Simulation summary

Cu2Ga3AsSe2S2 in I-4m2 by DFT-r2SCAN => cell volume V 413.0 Å³, number of atoms in the cell 20, volume per atom 20.65 Å³
CaSr3N2F2 in #166 by PET-MAD-S 1.6 (machine-learned potential) => cell volume V (hexagonal axes) 873.6 Å³, number of formula units Z 6